Simulation summary

We ran r²SCAN on intermetallic CrBe₁₂ (space group I4/mmm) and found that its site moments (Cr) is 2.37 μB.
When K3AgF6 (space group P21/c) is calculated with r²SCAN, the site moments (Ag) is 0.96 μB.
When RbPtF6 (space group P-1) is calculated with r²SCAN, the site moments (Pt) is 0.39 μB.
When intermetallic V₆FeAl (space group Amm2) is calculated with r²SCAN, the site moments (Fe) is 1.94 μB.
When intermetallic CoIr₆Pt (space group C2/m) is calculated with r²SCAN, the site moments (Co) is 2.03 μB.
We ran r2SCAN+rVV10 on CdIrCl₆ (cadmium iridium chloride) (space group C2) and found that its site moments (Ir) is 0.48 μB.
When intermetallic Fe₂NiZn (space group P4mm) is calculated with r²SCAN, the site moments (Ni) is 0.47 μB and the site moments (Zn) is -0.05 μB.
We ran r²SCAN on Fe3Co3Ge2 (space group Pmmm) and found that its site moments (Ge) is -0.05 μB.
When CuMg₅Cl₁₂ (copper magnesium chloride) (space group C2/m) is calculated with r2SCAN+rVV10, the site moments (Cu) is 0.60 μB.
When intermetallic HfCoNiAl (space group F4̄3m) is calculated with r²SCAN, the site moments (Co) is 1.45 μB and the site moments (Ni) is 0.64 μB.
When intermetallic V₆MnCo (space group P4/mmm) is calculated with r²SCAN, the site moments (Mn) is 1.57 μB.
We ran r2SCAN+rVV10 on Cs₃TaCl₇ (cesium tantalum chloride) (space group P4/mbm) and found that its site moments (Ta) is 0.54 μB.